Simulation summary

Calculations on WNiDyNaO6 (P21) with r2SCAN+U yield a Néel temperature excluding 4f moments of 12 K, a magnetic ordering temperature in the mean-field approximation with 4f moments omitted of 17 K, a θCW without 4f moments of -20 K, a magnon bandwidth of 5.3 meV, a speed of the fastest magnons of 3.6 km s⁻¹ and a velocity of the slowest spin waves of 2.3 km s⁻¹.
With r2SCAN, we obtain for Ni2Y5As (I4/mcm) an Im ε_inter at ħω = 0.5 eV of 67, an Im ε_inter at ħω = 0.75 eV of 44, an Im ε_inter at ħω = 1 eV of 34, an Im ε_inter at ħω = 1.25 eV of 30, an Im ε_inter at ħω = 1.5 eV of 22 and an Im ε_inter at ħω = 2 eV of 15.
Calculations on V2W3Sn (Cmmm) with r2SCAN yield a volume of 15.7 Å3/atom.
With r2SCAN+rVV10, we obtain for InBa2TlI6 (R3) an enthalpy of formation of -1.41 eV atom⁻¹.